Calculated properties

According to MACE-MPA-0 (machine-learned potential), Zr₄IrRhCo₂ in Amm2, No. 38 has a volume of the conventional unit cell of 282.0 Å³, a number of formula units Z of 2 and a volume per atom of 17.62 Å³. At the r²SCAN level, Sc₂RhZn₃ in R3̄m, No. 166 shows a volume of the conventional unit cell (hexagonal axes) of 292.1 Å³ and a number of atoms in the cell of 18.